Calculated properties

r2SCAN+rVV10 run on AlNbRu2Co2 [Imm2] finished: cell volume = 161.1 Å³, number of atoms in the cell = 12